Calculated properties

| formula | symmetry | theory | unit cell volume (5 atoms) [Å³] | volume per atom [Å³] |
|---|---|---|---|---|
| Ti3AlGe | Pm-3m | DFT-PBEsol | 99.02 | 19.80 |